Calculated properties

Task: estimate the r2SCAN result for cubic Pd₂Lu₂O₇ (Fd-3m).
Answer: 5d-projected electron count per Lu site in the occupied bands 1.1, occupied Lu 5d band center relative to the valence band maximum -3.23 eV, 4f-projected electron count per Lu site in the occupied bands 14, occupied Lu 4f band center relative to the valence band maximum -2.08 eV, 4d-projected electron count per Pd site in the occupied bands 7.9 and occupied Pd 4d band center relative to the valence band maximum -3.46 eV

Task: estimate the r2SCAN+rVV10 result for hexagonal PtCa₆As₂ (P-62m).
Answer: 5d-projected electron count per Pt site in the occupied bands 9.5, occupied Pt 5d band center relative to the Fermi level -2.96 eV, 4s-projected electron count per As site in the occupied bands 1.8, occupied As 4s band center relative to the Fermi level -10.70 eV, 4p-projected electron count per As site in the occupied bands 5.0 and occupied As 4p band center relative to the Fermi level -2.66 eV

Task: estimate the r2SCAN+rVV10 result for monoclinic ScY₂Tl₃Te₆ (C2/m).
Answer: 6s-projected electron count per Tl site in the occupied bands 1.9, occupied Tl 6s band center relative to the valence band maximum -5.60 eV, 6p-projected electron count per Tl site in the occupied bands 1.0, 4d-projected electron count per Y site in the occupied bands 1.8, 3d-projected electron count per Sc site in the occupied bands 1.6 and occupied Sc 3d band center relative to the valence band maximum -2.80 eV

Q: What does r2SCAN+rVV10 give for triclinic C₇H₄AsF₇N₄S₃ (P-1)?
A: The 2p-projected electron count per F site in the occupied bands is 5.5 and the occupied F 2p band center relative to the valence band maximum is -4.57 eV.

Task: estimate the r2SCAN result for Zr3IrCu2Al3 (P-62m).
Answer: 3p-projected electron count per Al site in the occupied bands 2.5 and occupied Al 3p band center relative to the Fermi level -2.88 eV

Task: estimate the r2SCAN result for tetragonal Sm₄Na₅Si₄O₁₆F (I-4).
Answer: 2p-projected electron count per F site in the occupied bands 5.6 and occupied F 2p band center relative to the valence band maximum -3.23 eV

Task: estimate the r2SCAN result for BaAu10In2 (Fmmm).
Answer: 5p-projected electron count per Ba site in the occupied bands 6.0, occupied Ba 5p band center relative to the Fermi level -13.62 eV, 5d-projected electron count per Au site in the occupied bands 9.7, occupied Au 5d band center relative to the Fermi level -4.41 eV, 5s-projected electron count per In site in the occupied bands 1.2 and occupied In 5s band center relative to the Fermi level -6.67 eV

Task: estimate the r2SCAN result for Y2Pd2Al (Immm).
Answer: 4d-projected electron count per Y site in the occupied bands 1.9, occupied Y 4d band center relative to the Fermi level -2.31 eV, 4d-projected electron count per Pd site in the occupied bands 9.3, occupied Pd 4d band center relative to the Fermi level -3.69 eV, 3p-projected electron count per Al site in the occupied bands 2.5 and occupied Al 3p band center relative to the Fermi level -2.39 eV

Task: estimate the r2SCAN result for Hf4ZrCu (P4/mmm).
Answer: 5d-projected electron count per Hf site in the occupied bands 3.1, occupied Hf 5d band center relative to the Fermi level -1.72 eV, 4d-projected electron count per Zr site in the occupied bands 3.1, occupied Zr 4d band center relative to the Fermi level -1.38 eV, 3d-projected electron count per Cu site in the occupied bands 9.6 and occupied Cu 3d band center relative to the Fermi level -3.60 eV

Task: estimate the r2SCAN+rVV10 result for C8H20N2NiO6 (P21/c).
Answer: 2p-projected electron count per C site in the occupied bands 2.6, occupied C 2p band center relative to the valence band maximum -6.23 eV, 2p-projected electron count per O site in the occupied bands 4.7 and occupied O 2p band center relative to the valence band maximum -4.59 eV

Task: estimate the r2SCAN result for Chevrel phase Mo₆CaS₈.
Answer: 4d-projected electron count per Mo site in the occupied bands 5.1, occupied Mo 4d band center relative to the Fermi level -2.62 eV, 3p-projected electron count per S site in the occupied bands 4.6 and occupied S 3p band center relative to the Fermi level -3.73 eV

Q: What does r2SCAN give for orthorhombic Rh₃Ni₂Mn (Cmmm)?
A: The 3d-projected electron count per Mn site in the occupied bands is 5.5, the occupied Mn 3d band center relative to the Fermi level is -2.77 eV, the 3d-projected electron count per Ni site in the occupied bands is 8.7, the occupied Ni 3d band center relative to the Fermi level is -1.95 eV, the 4d-projected electron count per Rh site in the occupied bands is 8.3 and the occupied Rh 4d band center relative to the Fermi level is -2.85 eV.

Q: What does r2SCAN give for tetragonal Rh₃NiSc₄ (P4/mmm)?
A: The 3d-projected electron count per Sc site in the occupied bands is 1.8, the occupied Sc 3d band center relative to the Fermi level is -2.59 eV, the 3d-projected electron count per Ni site in the occupied bands is 8.9, the occupied Ni 3d band center relative to the Fermi level is -2.15 eV, the 4d-projected electron count per Rh site in the occupied bands is 8.4 and the occupied Rh 4d band center relative to the Fermi level is -2.94 eV.

Task: estimate the r2SCAN+rVV10 result for orthorhombic SnSr₃Br₈ (C222).
Answer: 5s-projected electron count per Sn site in the occupied bands 2.0, occupied Sn 5s band center relative to the valence band maximum -4.81 eV, 5p-projected electron count per Sn site in the occupied bands 1.5, 4p-projected electron count per Br site in the occupied bands 5.7 and occupied Br 4p band center relative to the valence band maximum -2.09 eV

Task: estimate the r2SCAN+rVV10 result for tetragonal ReRb₂I₂Br₄ (I4/m).
Answer: 4p-projected electron count per Rb site in the occupied bands 6.0, occupied Rb 4p band center relative to the valence band maximum -10.01 eV, 5d-projected electron count per Re site in the occupied bands 5.2, occupied Re 5d band center relative to the valence band maximum -2.69 eV, 5p-projected electron count per I site in the occupied bands 5.4 and occupied I 5p band center relative to the valence band maximum -1.62 eV

Q: What does r2SCAN give for tetragonal TiFeCu₆Se₈ (P-42m)?
A: The 3d-projected electron count per Cu site in the occupied bands is 9.6, the occupied Cu 3d band center relative to the Fermi level is -2.43 eV, the 3d-projected electron count per Fe site in the occupied bands is 6.5, the occupied Fe 3d band center relative to the Fermi level is -3.49 eV, the 3d-projected electron count per Ti site in the occupied bands is 2.9 and the occupied Ti 3d band center relative to the Fermi level is -2.14 eV.